First-principles data

GaSe2 (#80) / r²SCAN / net magnetization 0.00 μB per atom
SrCaAl2Si2O8F2 (#5), -2.25% biaxial strain in the (010) plane / GW (G0W0@r²SCAN) / theoretical E_gap 8.41 eV